At the revTPSS level, CoAsS in P213 shows a 50th-percentile optical transition energy of 2.837 eV.